Calculations on YMo2Al4 (space group No. 139) with GGA-PBEsol yield a C33 of 305.7 GPa, a C44 of 78.18 GPa, a Poisson's ratio from the Hill-averaged bulk and shear moduli of 0.235, a polycrystalline longitudinal sound velocity of 6.904 km/s, a vt (polycrystal) of 4.062 km/s and a Debye temperature from elastic constants of 521.9 K.
Calculations on TiGaSi (space group No. 63) (+0.8% axial strain in the [010] direction) with HSE yield a near-Fermi-level density of states (DOS, window half-width ≈ 0.2 eV) of 0.353 states/eV per atom, a strain-induced change in total energy of 0.546 meV atom⁻¹ and an applied uniaxial stress (σ > 0 for tension) of 1.317 GPa.
With r²SCAN, we obtain for La2Pt2Ag (space group No. 127) a wavelength of the dip in reflectivity of 530 nm and a dip reflectance of 39 %.
With r²SCAN, we obtain for SbIn3S6 (space group P21/m) a CBM effective mass of 0.47 mₑ.